The point defect F_O in triclinic F3OSb in P-1, no. 2 (2i site, fractional coordinates 0.03, 0.77, 0.68, in equilibrium with the competing phases the host would decompose into) was studied in r²SCAN+rVV10 with HSE06 band edges, where its formation energy with the Fermi level at midgap equals 0.30 eV. a film of Sr2TiO4 (001) [I4/mmm] on Bi2OS2 (001) [P4/nmm] was studied in r²SCAN+rVV10, where its work of separation per unit area equals 0.90 J/m^2, its smallest cross-interface atomic separation equals 2.93 Å and its interface dipole equals -1.89 eV. Within r²SCAN, monoclinic Ba2FNbO9P2 in P2_1, no. 4 (remark: signs depend on the cell's orientation) is found to have an electrooptic constant r22 of -1.51 pm/V, an electrooptic constant r12 of 0.91 pm/V, an electrooptic constant r43 of -0.80 pm/V, an electrooptic constant r32 of -0.32 pm/V, an electrooptic constant r61 of 0.29 pm/V and an electrooptic constant r63 of -0.20 pm/V. Within r²SCAN + spin-orbit coupling, SrBiO3 in P21/c (remark: The undoped crystal's own electrons and holes change the coefficient by 10 μV/K or more up to 10¹⁸ per cm³ at 600 K and up to 10¹⁹ at 900 K, and the second set's often at heavier doping and lower temperature too. Those values, of which some even have their sign reversed, hang on the gap, and on giving electrons and holes the same relaxation time. r2SCAN usually makes a gap too narrow. HSE06 gives these bands a gap of 1.06 eV) is found to have a thermoelectric power of the undoped crystal at 600 K of -179 uV/K and a thermoelectric power of the undoped crystal at 900 K of -136 uV/K. Within PBEsol + spin-orbit coupling, tetragonal Co2HfSi2 in I4/mmm, no. 139 is found to have a plasma frequency of 4.4 eV, a Fermi velocity vF (rms) of 0.47 ×10⁶ m/s, a sum of the spin-up and spin-down DOS at the Fermi energy of 0.44 per eV per atom, a λ of 0.22, an electron–phonon transport coupling constant λtr of 0.23 and a phonon energy ħω where cumulative λtr(ω) reaches λtr/2 of 18 meV. Within r²SCAN+rVV10, tetragonal AsCsMn in P4/nmm, no. 129 (300 K) is found to have a lattice thermal conductivity (kL) of 3.0 W/(m K), a lattice thermal conductivity without isotope scattering of 3.0 W/(m K), a lattice thermal conductivity at a crystallite size of 100 nm of 2.2 W/(m K), a thermal diffusivity due to phonons of 2.1 mm²/s, a volumetric heat capacity at constant volume of 1.42 MJ/(m³ K) and a heat-capacity-weighted mean anharmonic linewidth relative to frequency (%) of 1.2. cubic CuMo3NPt in P2_13, no. 198 was studied in r²SCAN, where its elastic tensor component C11 equals 466 GPa, its elastic tensor component C12 equals 207 GPa and its elastic tensor component C44 equals 144 GPa. Within HSE06, AgBC4P2N2 in Cmm2 is found to have a calculated lowest direct bandgap of 4.237 eV.